DFT results

Task: estimate the r2SCAN meta-GGA result for hexagonal Ca1 Cl1 H1 O1 in P63mc.
Answer: electrons per atom (filled shells, O 2p) 5.2, band centre from the valence band top (filled shells, O 2p) -1.59 eV, electrons per atom (filled shells, H 1s) 0.3, band centre from the valence band top (filled shells, H 1s) -4.30 eV, electrons per atom (filled shells, Cl 3p) 5.8 and band centre from the valence band top (filled shells, Cl 3p) -1.07 eV

Q: What does r2SCAN meta-GGA give for orthorhombic Ba1 Cu1 La1 O3 in Cmcm?
A: The electrons per atom (filled shells, Ba 5p) is 5.8, the band centre from the valence band top (filled shells, Ba 5p) is -11.61 eV, the electrons per atom (filled shells, La 5d) is 1.3, the band centre from the valence band top (filled shells, La 5d) is -2.62 eV, the electrons per atom (filled shells, La 4f) is 0.2 and the band centre from the valence band top (filled shells, La 4f) is -1.60 eV.

Task: estimate the r2SCAN meta-GGA result for cubic Se3 Si1 Y4 in Pm-3m.
Answer: electrons per atom (filled shells, Y 4d) 2.1, electrons per atom (filled shells, Si 3p) 3.3, band centre from the Fermi level (filled shells, Si 3p) -2.01 eV, electrons per atom (filled shells, Se 4p) 4.6 and band centre from the Fermi level (filled shells, Se 4p) -5.03 eV

Q: What does r²SCAN+rVV10 give for PdS2 in P21/c?
A: The electrons per atom (filled shells, Pd 4d) is 8.9, the band centre from the valence band top (filled shells, Pd 4d) is -3.07 eV, the electrons per atom (filled shells, S 3p) is 4.3 and the band centre from the valence band top (filled shells, S 3p) is -4.39 eV.

Q: What does r2SCAN meta-GGA give for tetragonal As1 Rh2 Si1 Sr1 in I4mm?
A: The electrons per atom (filled shells, Rh 4d) is 8.4, the band centre from the Fermi level (filled shells, Rh 4d) is -3.34 eV, the electrons per atom (filled shells, Si 3p) is 2.8, the band centre from the Fermi level (filled shells, Si 3p) is -3.99 eV, the electrons per atom (filled shells, As 4s) is 1.6 and the band centre from the Fermi level (filled shells, As 4s) is -12.07 eV.

Task: estimate the r²SCAN+rVV10 result for orthorhombic C8H9BrO2 in Pnma.
Answer: electrons per atom (filled shells, Br 4p) 5.0 and band centre from the valence band top (filled shells, Br 4p) -2.85 eV

Task: estimate the r2SCAN meta-GGA result for tetragonal Pt4 Sb3 Sr2 Zn1 in P-4m2.
Answer: electrons per atom (filled shells, Pt 5d) 9.2, band centre from the Fermi level (filled shells, Pt 5d) -3.54 eV, electrons per atom (filled shells, Zn 3d) 10, band centre from the Fermi level (filled shells, Zn 3d) -7.50 eV, electrons per atom (filled shells, Sb 5s) 1.7 and band centre from the Fermi level (filled shells, Sb 5s) -10.27 eV

Q: What does r2SCAN meta-GGA give for tetragonal Mn5 Ta1 V4 in P4/mmm?
A: The electrons per atom (filled shells, Ta 5d) is 4.2, the band centre from the Fermi level (filled shells, Ta 5d) is -2.15 eV, the electrons per atom (filled shells, V 3d) is 3.9, the band centre from the Fermi level (filled shells, V 3d) is -1.94 eV, the electrons per atom (filled shells, Mn 3d) is 5.8 and the band centre from the Fermi level (filled shells, Mn 3d) is -2.43 eV.

Q: What does r2SCAN meta-GGA give for orthorhombic Ag5 Y6 in Immm?
A: The electrons per atom (filled shells, Y 4d) is 2.1, the band centre from the Fermi level (filled shells, Y 4d) is -1.73 eV, the electrons per atom (filled shells, Ag 4d) is 9.7 and the band centre from the Fermi level (filled shells, Ag 4d) is -5.31 eV.

Task: estimate the r²SCAN+rVV10 result for PbSF in Cmce.
Answer: electrons per atom (filled shells, Pb 6s) 1.9, band centre from the valence band top (filled shells, Pb 6s) -7.37 eV, electrons per atom (filled shells, Pb 6p) 1.0, band centre from the valence band top (filled shells, Pb 6p) -4.68 eV, electrons per atom (filled shells, S 3p) 4.3 and band centre from the valence band top (filled shells, S 3p) -3.39 eV

Q: What does r2SCAN meta-GGA give for tetragonal Ba1 Cu1 Pd1 Si2 in I-4m2?
A: The electrons per atom (filled shells, Ba 5p) is 6.0, the band centre from the Fermi level (filled shells, Ba 5p) is -12.87 eV, the electrons per atom (filled shells, Pd 4d) is 9.3, the band centre from the Fermi level (filled shells, Pd 4d) is -3.49 eV, the electrons per atom (filled shells, Cu 3d) is 9.7 and the band centre from the Fermi level (filled shells, Cu 3d) is -3.14 eV.

Q: What does r²SCAN+rVV10 give for monoclinic C4H4BrCuO4PS in P21/c?
A: The electrons per atom (filled shells, Br 4p) is 5.0 and the band centre from the valence band top (filled shells, Br 4p) is -2.57 eV.

Q: What does r2SCAN meta-GGA give for orthorhombic Ca1 La2 Pd1 in Cmcm?
A: The electrons per atom (filled shells, La 5d) is 2.4, the band centre from the Fermi level (filled shells, La 5d) is -1.22 eV, the electrons per atom (filled shells, La 4f) is 0.1, the band centre from the Fermi level (filled shells, La 4f) is -1.59 eV, the electrons per atom (filled shells, Pd 4d) is 9.3 and the band centre from the Fermi level (filled shells, Pd 4d) is -3.36 eV.

Q: What does r2SCAN meta-GGA give for CaBiO2Br in P21/m?
A: The electrons per atom (filled shells, Br 4p) is 5.7 and the band centre from the valence band top (filled shells, Br 4p) is -1.68 eV.

Task: estimate the r2SCAN meta-GGA result for Eu3Os2O10 in C2/m.
Answer: electrons per atom (filled shells, O 2p) 4.8 and band centre from the Fermi level (filled shells, O 2p) -3.80 eV

Q: What does r2SCAN meta-GGA give for monoclinic Ni2 Pt3 Rh4 in C2/m?
A: The electrons per atom (filled shells, Ni 3d) is 8.7, the band centre from the Fermi level (filled shells, Ni 3d) is -2.21 eV, the electrons per atom (filled shells, Rh 4d) is 8.2, the band centre from the Fermi level (filled shells, Rh 4d) is -2.89 eV, the electrons per atom (filled shells, Pt 5d) is 8.9 and the band centre from the Fermi level (filled shells, Pt 5d) is -3.82 eV.

Q: What does r2SCAN meta-GGA give for orthorhombic Mo6 Nb5 W1 in Immm?
A: The electrons per atom (filled shells, Nb 4d) is 4.2, the band centre from the Fermi level (filled shells, Nb 4d) is -2.20 eV, the electrons per atom (filled shells, W 5d) is 4.8, the band centre from the Fermi level (filled shells, W 5d) is -2.54 eV, the electrons per atom (filled shells, Mo 4d) is 5.2 and the band centre from the Fermi level (filled shells, Mo 4d) is -2.16 eV.

Task: estimate the r2SCAN meta-GGA result for tetragonal Ga1 Nb5 Si2 in I4/mcm.
Answer: electrons per atom (filled shells, Nb 4d) 4.3, band centre from the Fermi level (filled shells, Nb 4d) -2.16 eV, electrons per atom (filled shells, Ga 4s) 1.0, band centre from the Fermi level (filled shells, Ga 4s) -7.24 eV, electrons per atom (filled shells, Ga 4p) 2.3 and band centre from the Fermi level (filled shells, Ga 4p) -3.17 eV

Q: What does r2SCAN meta-GGA give for hexagonal Ge2 La1 Y1 Zn2 in P63/mmc?
A: The electrons per atom (filled shells, La 5d) is 2.5, the band centre from the Fermi level (filled shells, La 5d) is -1.97 eV, the electrons per atom (filled shells, La 4f) is 0.1, the band centre from the Fermi level (filled shells, La 4f) is -1.84 eV, the electrons per atom (filled shells, Y 4d) is 2.1 and the band centre from the Fermi level (filled shells, Y 4d) is -2.56 eV.

Task: estimate the r2SCAN meta-GGA result for orthorhombic F5 Rb1 Te1 in Pnma.
Answer: electrons per atom (filled shells, Rb 4p) 6.0, band centre from the valence band top (filled shells, Rb 4p) -7.64 eV, electrons per atom (filled shells, Te 5s) 1.6, band centre from the valence band top (filled shells, Te 5s) -7.44 eV, electrons per atom (filled shells, Te 5p) 1.5 and band centre from the valence band top (filled shells, Te 5p) -4.45 eV

Q: What does r2SCAN meta-GGA give for rhombohedral Al1 Ga12 Zn7 in R-3?
A: The electrons per atom (filled shells, Zn 3d) is 9.9, the band centre from the Fermi level (filled shells, Zn 3d) is -7.86 eV, the electrons per atom (filled shells, Ga 4s) is 1.3, the band centre from the Fermi level (filled shells, Ga 4s) is -5.90 eV, the electrons per atom (filled shells, Ga 4p) is 2.2 and the band centre from the Fermi level (filled shells, Ga 4p) is -4.01 eV.

Q: What does r2SCAN meta-GGA give for monoclinic Pt7 Zn3 in C2/m?
A: The electrons per atom (filled shells, Pt 5d) is 9.1, the band centre from the Fermi level (filled shells, Pt 5d) is -3.31 eV, the electrons per atom (filled shells, Zn 3d) is 10 and the band centre from the Fermi level (filled shells, Zn 3d) is -7.21 eV.

Task: estimate the r2SCAN meta-GGA result for cubic Au1 In1 Y1 Zn1 in F-43m.
Answer: electrons per atom (filled shells, In 5s) 1.3, band centre from the Fermi level (filled shells, In 5s) -6.45 eV, electrons per atom (filled shells, In 5p) 2.8 and band centre from the Fermi level (filled shells, In 5p) -3.31 eV

Q: What does r2SCAN meta-GGA give for trigonal In1 O9 Sr3 Ti2 in P-3m1?
A: The electrons per atom (filled shells, In 5s) is 0.5, the band centre from the Fermi level (filled shells, In 5s) is -5.33 eV, the electrons per atom (filled shells, In 5p) is 0.7, the band centre from the Fermi level (filled shells, In 5p) is -3.36 eV, the electrons per atom (filled shells, Ti 3d) is 2.0 and the band centre from the Fermi level (filled shells, Ti 3d) is -3.02 eV.